Simulation summary

DFT-r2SCAN gives La2Pd4SnGe3 (P-4m2) a ΔE_f of -0.86 eV/atom.

DFT-r2SCAN gives RbAlP (P-3m1) a ΔE_f of -0.42 eV/atom.

DFT-r2SCAN gives RuPtAg (P4/nmm) a ΔE_f of -0.01 eV/atom.

DFT-r2SCAN predicts that lanthanum (P6/mmm) has a ΔE_f of 0.01 eV/atom.